DFT results

Within PET-MAD-S 1.6+D3(BJ) (machine-learned potential), orthorhombic magnesium orthovanadate [Cmce] is found to have an average volume per atom of 10.9 Å³/atom.
Within HSE, Sr2LaNbN4 [Pmn21] is found to have a theoretical bandgap of 2.71 eV.
monoclinic Cu2C5NH4SBr [Pc] was studied in r²SCAN (remark: signs depend on the cell's orientation), where its piezo constant e31 equals -0.11 C/m2, its piezo constant e32 equals 0.14 C/m2, its piezo constant e33 equals 0.03 C/m2 and its piezo constant e35 equals 0.00 C/m2.
Within HSE, orthorhombic Rb2As2P [Fmmm] is found to have a theoretical bandgap of 1.03 eV.
Within r²SCAN, La6PtSn2 [P-62m] is found to have a density of states at the Fermi level with spin-orbit coupling of 0.92 per eV per atom.
a film of Nb3Te(100) on Sr2Sn(100) was studied in r2SCAN+rVV10 (remark: this method failed a lab check: work of separation), where its ideal work of separation equals 1.54 J m⁻².
A hole trapped by its own lattice distortion in wurtzite gallium arsenide [P63mc] was studied in r²SCAN (remark: no self-trapped carrier was found), where its stabilisation energy of the self-trapped state equals 0.00 eV.
Within r2SCAN+rVV10, monoclinic rubidium thallium neptunium bromide Rb2TlNpBr6 [P21/c] is found to have an effective DOS N_v (T = 300 K) of 5.1e+20 cm⁻³, a ΔE to next VB (same spin) of 0.00 eV and an absolute VBM↑–VBM↓ separation of 1.58 eV.
Within r2SCAN+rVV10 with HSE06 band edges, a film of YN(100) on ScTaO4(010) is found to have a valence-band offset (YN minus ScTaO4) of 2.82 eV and a conduction-band offset (YN minus ScTaO4) of -1.91 eV.
Within r2SCAN+rVV10, triclinic C11H19Cl2FeN2PS [P-1] is found to have a ⟨V_Bader⟩(Cl) of 34.5 Å3.
Within GGA-PBEsol, monoclinic zinc vanadium oxide Zn2VO4 [C2/m] is found to have a lowest optical phonon frequency at Γ (imaginary shown as negative) of 77.66 cm^-1.
orthorhombic indium aluminum arsenide In2AlAs3 [Imm2] was studied in r²SCAN, where its theoretical lowest direct bandgap equals 0.808 eV.
tetragonal intermetallic Sr2Au3Zn5 [P-4m2] was studied in r²SCAN, where its ⟨V_Bader⟩(Sr) equals 18.8 Å3, its ⟨V_Bader⟩(Au) equals 26.0 Å3 and its ⟨V_Bader⟩(Zn) equals 18.8 Å3.
Within r2SCAN with spin–orbit coupling, holes in WSe2 [P63mc] (remark: The undoped crystal's own electrons and holes change the coefficient by 10 μV/K or more up to 10¹⁸ per cm³ at 900 K, and the second set's often at heavier doping and lower temperature too. Those values hang on the gap, and on giving electrons and holes the same relaxation time. r2SCAN usually makes a gap too narrow. HSE06 gives these bands a gap of 1.46 eV) is found to have a Seebeck coefficient (1e+18 cm⁻³ doping, 600 K) of 603 μV K⁻¹, a Seebeck coefficient (1e+19 cm⁻³ doping, 600 K) of 406 μV K⁻¹, a Seebeck coefficient (1e+20 cm⁻³ doping, 600 K) of 222 μV K⁻¹ and a Seebeck coefficient (1e+21 cm⁻³ doping, 600 K) of 75 μV K⁻¹.
Within r²SCAN, the (210) surface of AgGaO2 [Pna21] (remark: may be polar) is found to have a surface energy σ of 1.03 J m⁻².
Within SevenNet-l3i5 (machine-learned potential), tetragonal potassium copper oxide KCuO [I4/mmm] ((001) biaxial strain, ε_∥ = +3%, ε_⊥ = 0) is found to have a lowest optical phonon frequency at Γ (imaginary shown as negative) of 57.73 cm^-1.
Within HSE, a selenium monovacancy (V_Se) in monoclinic AgInSeS [Cc] is found to have a (0/2+) level relative to the valence band maximum of 0.38 eV and a (0/2+) level's depth below the conduction band minimum of 0.84 eV.
Within GGA-PBEsol, orthorhombic intermetallic Fe4Pd3Pt [C222] is found to have a ΔH_mix relative to FePt (I41/amd) and FePd (I41/amd) of -8.794 meV/atom, a Voigt-Reuss-Hill Poisson ratio ν_VRH of 0.341, a speed of sound (longitudinal, polycrystalline) of 5.101 km s⁻¹, a v_t (polycrystal) of 2.509 km s⁻¹ and an elastic Debye temperature θ_D of 354.1 K.
Within r²SCAN, a neutral aluminum monovacancy (V_Al) (site 2 of 2) in monoclinic indium gallium aluminum phosphide In2GaAlP4 [Pm] (32 atoms per supercell) (remark: doubtful: the cell, or its vacuum, may be too small for this result) is found to have a theoretical widest gap in the density of states around E_F of 1.420 eV. Experiment gives undoped Al0.25Ga0.25In0.5P (alloy, F-43m) a band gap of 2.25 eV (disordered alloy, at direct-indirect crossover composition).
LaAlO3(10−10) (rhombohedral perovskite structure) with a TiN(001) overlayer was studied in r2SCAN+rVV10 (remark: this method failed a lab check: a work of adhesion's change between two substrates), where its ideal work of separation equals 1.01 J m⁻², its adhesion work (no more than twice the surface energy of the metal) equals 1.01 J m⁻² and its θ_c equals 116 °.
Within r²SCAN, indium zinc tin oxide glass (Zn/(In+Zn+Sn) = 0.36, Sn/(In+Zn+Sn) = 0.18) (remark: a learned potential made the glass) is found to have a static relative permittivity of 14.880.
rhombohedral scandium zirconium nitride ScZrN2 [R-3m] was studied in r²SCAN, where its ΔE_f equals -2.10 eV/atom.
Within r2SCAN+U, Cr2TcAsO6 [P1] is found to have a m_e* of 2.00 m_0.
Ca2YSbO6 [R3] was studied in r²SCAN, where its ion-clamped dielectric constant equals 3.64, its ionic permittivity equals 10.0, its optical index n equals 1.91, its birefringence equals 0.026, its normal-incidence reflectance below the band gap equals 0.098 and its optical polarizability equals 15.0 Å³ per formula unit.
Within Boltzmann equation in r2SCAN, orthorhombic magnesium titanium oxide Mg3Ti2O7 [Cmc21] is found to have a relative coherence contribution to the lattice thermal conductivity at 300 K (BTE, r2SCAN) of 27.82 %, a κ_ph anisotropy ratio (max/min, 300 K, r2SCAN-BTE) of 1.13, a 300 K lattice thermal conductivity (LTC) in the lowest-κ direction from r2SCAN Boltzmann transport calculations of 3.59 W/m-K, an average phonon broadening relative to mode frequency at 300 K from the BTE with the r2SCAN functional of 3.18 %, a direction-averaged lattice contribution to the thermal conductivity at 300 K from Boltzmann transport theory at the r2SCAN level of 3.79 W/m-K and a mean phonon thermal conductivity κ_ph at 300 K and 20 nm grain size calculated with the r2SCAN functional of 2.42 W/m-K.
Within r2SCAN shifted to the HSE06 gap, rhombohedral dysprosium cobalt hydride DyCoH6 [R-3m] (remark: 4f levels left out) is found to have a theoretical onset energy in excess of the band gap E_g of 1.08 eV, an energy at which direct absorption first reaches 10 per micrometre of 3.86 eV, a direct-transition absorption coefficient α(589 nm) of 0.00 per μm and an ideal PCE at 0.5 μm absorber thickness (direct transitions only) of 0.8 %.
rhombohedral palladium ruthenium fluoride PdRuF6 [R-3] ((0001) biaxial strain, ε_∥ = +1%, ε_⊥ = 0) was studied in HSE, where its magnetic moment equals 0.50 μB per atom.
Within GAM, neutral antisite molybdenum on the tantalum sublattice (Mo_Ta) (site 3 of 4) in monoclinic tantalum niobium molybdenum carbide Ta4NbMo2C7 [Cm] (42 atoms per supercell) is found to have a density of states N(E) averaged over approximately E_F ± 0.4 eV of 0.384 states/eV per atom.
Within HSE, I substituting for Te in Nb3Te [Pm-3n] (1 in 8) is found to have a substitution energy E_sub of 2.38 eV.
orthorhombic TiGe7O16 [Fmmm] was studied in HSE, where its theoretical bandgap equals 3.75 eV.
Z-phase TaCrN was studied in DFT-LDA (remark: doubtful: it includes the strain energy of another functional's geometry), where its ΔE_f equals -1.04 eV/atom.
SnCdSeTe [Pm] (on the lattice of SnGeSeTe) was studied in SevenNet-l3i5 (machine-learned potential), where its lowest optical phonon frequency at Γ (imaginary shown as negative) equals 29.22 cm^-1.